Q: What does optB86b-vdW give for SbF<sub>3</sub> (antimony trifluoride) (#40)?
A: The volume of the unit cell is 255.8 Å³, the number of atoms in the cell is 16 and the volume per atom is 15.99 Å³.

Task: estimate the optB88-vdW result for WSiGe (#153).
Answer: volume of the unit cell (9 atoms) 132.7 Å³

Q: What does DFT-r2SCAN give for AuCd-type MoPt?
A: The volume of the unit cell is 60.48 Å³, the number of formula units Z is 2 and the volume per atom is 15.12 Å³.

Q: What does DFT-r2SCAN give for Pb<sub>2</sub>As<sub>3</sub>O<sub>6</sub>Br (#11)?
A: The volume of the unit cell is 461.3 Å³ and the number of formula units Z is 2.

Task: estimate the r²SCAN+rVV10 result for Ag2GeTe2Se (Cmc21).
Answer: volume of the unit cell (Z = 4) 691.3 Å³

Task: estimate the SevenNet-0 (machine-learned potential) result for Ti2Pd3 (Cmcm).
Answer: volume of the unit cell (20 atoms) 313.0 Å³ and volume per atom 15.65 Å³

Q: What does DFT (LDA) give for BaCuTe<sub>2</sub> (#129)?
A: The volume of the unit cell (Z = 2) is 216.8 Å³.

Q: What does r²SCAN-L give for Pd<sub>2</sub>InGa (#123)?
A: The volume of the unit cell is 65.58 Å³ and the number of atoms in the cell is 4.

Task: estimate the DFT-PBEsol result for In<sub>2</sub>Al<sub>2</sub>As<sub>3</sub>Sb (#8).
Answer: volume of the unit cell 428.8 Å³ and number of formula units Z 2

Task: estimate the DFT-r2SCAN result for Cs3H2F (P-3m1).
Answer: volume of the unit cell 181.9 Å³ and number of formula units Z 1

Task: estimate the r²SCAN+rVV10 result for K<sub>2</sub>Ni<sub>4</sub>CuSn<sub>3</sub> (#139).
Answer: volume of the unit cell 454.6 Å³ and number of atoms in the cell 20

Task: estimate the DFT-PBEsol result for HoMg2 (Fd-3m).
Answer: volume of the unit cell 618.3 Å³, number of formula units Z 8 and volume per atom 25.76 Å³

Q: What does PET-MAD-S 1.6 (machine-learned potential) give for Ca3Zn3Cd (Imm2)?
A: The volume of the unit cell (Z = 2) is 350.2 Å³.

Task: estimate the DFT (LDA) result for Zn6SeTe5 (P3m1).
Answer: volume of the unit cell 317.1 Å³ and number of formula units Z 1

Task: estimate the DFT-r2SCAN result for GeSi (#187).
Answer: volume of the unit cell 85.32 Å³ and number of atoms in the cell 4

Q: What does PET-OMat-S (machine-learned potential) give for LiMn<sub>4</sub>O<sub>8</sub> (#166)?
A: The volume of the unit cell (hexagonal axes) is 449.8 Å³ and the number of formula units Z is 3.

Task: estimate the PET-OMat-S (machine-learned potential) result for ScNbPb<sub>4</sub> (#97).
Answer: volume of the unit cell 313.0 Å³, number of formula units Z 2 and volume per atom 26.08 Å³

Task: estimate the DFT-r2SCAN result for Ti<sub>2</sub>PdCu<sub>2</sub> (#129).
Answer: volume of the unit cell 141.8 Å³ and number of atoms in the cell 10

Q: What does DFT-PBEsol give for PbZrSn<sub>2</sub>O<sub>7</sub> (#11)?
A: The volume of the unit cell is 316.6 Å³, the number of formula units Z is 2 and the volume per atom is 14.39 Å³.

Task: estimate the DFT-PBE result for LuAl<sub>3</sub>O<sub>6</sub> (#148).
Answer: volume of the unit cell (hexagonal axes) 588.8 Å³ and number of atoms in the cell 60

Q: What does SevenNet-0 (machine-learned potential) give for monoclinic Pb₃TeSeI₂ (Cm)?
A: The volume of the unit cell is 565.7 Å³ and the number of atoms in the cell is 14.

Q: What does r²SCAN+U give for MgNiO<sub>2</sub> (#58)?
A: The volume of the unit cell is 74.24 Å³ and the number of atoms in the cell is 8.

Q: What does DFT-r2SCAN give for ThHfSi (I4/mmm)?
A: The volume of the unit cell (Z = 4) is 282.6 Å³.

Task: estimate the revPBE result for MgCr2O4 (Fd-3m).
Answer: volume of the unit cell (Z = 8) 603.1 Å³